Simulation summary

When Y2AgGa (space group Amm2) is calculated with MS-PBEl, the D(E) averaged from about 0.2 eV below to about 0.2 eV above E_F is 0.804 states/eV per atom and the avg. Fermi velocity v_F is 3.112 10⁵ m/s.

We ran r2SCAN+rVV10 on MnIr(110)/c-BN(110) (remark: this method failed a lab check: work of separation) and found that its work per unit area to separate the interface into two free surfaces is 2.24 J/m^2.

We ran r²SCAN on HfTaC2 (space group Fd-3m) and found that its E_form is -0.93 eV per atom.

When CeAgCl6 (space group C2/m) is calculated with r2SCAN+rVV10, the chlorine 3p band centre (filled states only, valence band top at zero) is -1.90 eV.

We ran r²SCAN on Nb2PdS5 (space group C2/m) and found that its Im ε_inter at ħω = 3 eV is 10 and its Im ε_inter at ħω = 5 eV is 11.

We ran r²SCAN on KPtF6 (space group R-3) and found that its Curie point temperature is 88 K, its molecular-field ordering temperature is 125 K, its Θ_CW is 125 K and its spin wave (SW) bandwidth W_SW is 136 meV.

We ran r²SCAN on Zr4C2BiS (space group P-6m2) and found that its V_zz(C) is 0.34 ×10²¹ V/m², its C-site field-gradient asymmetry parameter is 0.00, its V_zz(Bi) is -52.5 ×10²¹ V/m², its Bi-site field-gradient asymmetry parameter is 0.00, its Bi quadrupolar coupling constant C_Q (absolute value) is 536 MHz and its highest pure quadrupole resonance frequency of bismuth is 89.4 MHz.

We ran r²SCAN on AgAsOSe (space group P21) and found that its elastic modulus c46 is 4.3 GPa.

We ran r²SCAN on Al5O6(BO3) (space group Cmc21) and found that its Al 3p electron count per atom (filled states) is 0.7, its aluminum 3p band centre (filled states only, valence band top at zero) is -3.45 eV, its B 2p electron count per atom (filled states) is 1.1, its boron 2p band centre (filled states only, valence band top at zero) is -4.63 eV, its O 2p electron count per atom (filled states) is 5.2 and its oxygen 2p band centre (filled states only, valence band top at zero) is -2.55 eV.

When RbAgCu2Br4 (space group I222) is calculated with r2SCAN+rVV10 shifted to the HSE06 gap, the static refractive index n(0) is 1.90, the ε_inf is 3.60, the refractive index n (λ = 589 nm) is 1.95, the long-wavelength birefringence is 0.067, the birefringence at 589 nm is 0.063 and the Abbe coefficient is 23.

When HgSiPH (space group P3m1) is calculated with r2SCAN+rVV10, the V_zz(Si) is -3.02 ×10²¹ V/m², the Si-site field-gradient asymmetry parameter is 0.00, the V_zz(P) is -5.30 ×10²¹ V/m², the P-site field-gradient asymmetry parameter is 0.00, the V_zz(H) is 1.27 ×10²¹ V/m² and the H-site field-gradient asymmetry parameter is 0.00.

When PtSe (space group R-3m) is calculated with r²SCAN, the magnetization M is 0.00 μB per atom.